HSE predicts that BiNiO₄ (I4₁md, #109) has a Young's modulus E from the HSE06 hybrid functional of 177 GPa, a shear modulus G of 68.1 GPa, a bulk modulus of 148 GPa and a smallest directional shear modulus of 19.2 GPa.